Computed values

Formula & Space group & System & Method & Remark & Result & experiment \\
\hline
cubic zirconia(110) on orthorhombic germanium monosulfide (001) & - & - & r2SCAN+rVV10 with HSE06 band edges & - & valence offset (film less substrate) -2.38 eV; conduction offset (film less substrate) 0.93 eV & - \\
O2 Pt1 & #205 & +2.4% biaxial strain in (111), no Poisson relaxation & r²SCAN & - & mean distance to the nearest neighbour 2.039 Å; shortest distance from O to its first shell of neighbours 2.033 Å; longest distance from O to its first shell of neighbours 2.063 Å & - \\
Cl10 K4 O1 Ru2 & #139 & - & r2SCAN+rVV10 & - & energy above hull 0.0 meV/atom; cohesive energy 3.55 eV/atom; density 2.89 g/cm³ & - \\
monoclinic CoSb2 & P21/c & - & r²SCAN & - & net moment 0.0 μB/atom & - \\
As2 Mo1 & #12 & - & r²SCAN & - & electron phonon coupling lambda 0.44; three lowest branches share of lambda 39 %; superconducting temperature 0.67 K; superconducting temperature anisotropic 0.89 K; superconducting temperature by McMillan's formula 0.76 K; superconducting temperature by Allen and Dynes formula 0.77 K & superconducting temperature 0.41 K \\
Nb2GaC MAX phase & #194 & under biaxial strain of +0.75% in the (0001) plane & PBEsol & - & volume 14 Å³/atom & - \\
Br2 Fe1 O2 Sc1 & #25 & - & r2SCAN+U+rVV10 & - & electron mass within layers 14 m_e; electron density of states mass 11 m_e; effective density of conduction states at 300 K 8.7e+20 per cm³; distance to the next conduction band of its spin 0.03 eV; hole mass 1.5 m_e; hole mass within layers 1.0 m_e & - \\
Ag1 Au2 Zn8 & #71 & - & r²SCAN & metallic, and in good metals electrons carry most of the heat & bulk over shear modulus 3.77; longitudinal sound speed 3.71 km/s; transverse sound speed 1.64 km/s; mean sound speed 1.85 km/s; Debye temperature 221 K; minimum lattice thermal conductivity 0.62 W/(m K) & - \\
O1 S1 Y1 & #64 & - & r²SCAN & without LO-TO splitting & top optical phonon 572 cm-1 & - \\
O1 Pb1 & #87 & - & r2SCAN+rVV10 & - & energy of formation -1.1 eV/atom & O1 Pb1 (β (yellow)): formation enthalpy -51.94 kcal/mol (298 K) \\
Ba1 Mn2 O3 & #71 & - & r2SCAN+U & - & mean electron mass 0.46 m_e & - \\
cubic gallium phosphide (111)B covered by fcc copper(111) & - & - & r2SCAN+rVV10 & this method failed a lab check: work of separation & work of separation 2.18 J/m² & - \\
tetragonal Ta2Ni(110) on monoclinic CaGa4O7(20-1) & - & - & r2SCAN+rVV10 with HSE06 band edges & this method failed a lab check: a barrier's change between two metals on one substrate & electron barrier 0.49 eV; hole barrier 4.00 eV & - \\
Ag1 Mg1 Sr2 & #99 & - & PET-OMAD-S (machine-learned potential) & - & lowest optical phonon at the zone centre (negative if imaginary) 57.33 cm⁻¹ & - \\
ordered ScIn0.5Ga0.5 & #123 & - & r²SCAN & - & field gradient Vzz (Sc) 0.51 ×10²¹ V/m²; field gradient's asymmetry (Sc) 0.00; quadrupole coupling size (Sc) 2.69 MHz; highest NQR line (Sc) 0.576 MHz; field gradient Vzz (In) -11.6 ×10²¹ V/m²; field gradient's asymmetry (In) 0.00 & - \\
LiBaPt2Sn2 & P-3m1 & - & r²SCAN & - & field gradient Vzz (Li) 0.04 ×10²¹ V/m²; field gradient Vzz (Ba) -9.11 ×10²¹ V/m²; field gradient's asymmetry (Ba) 0.00 & - \\